Cd3BeS4 [Pmn21] by HSE06 → volume 22.1 Å³ per atom
La6CuSn2 intermetallic [P-62m] by r2SCAN → volume 31.7 Å³ per atom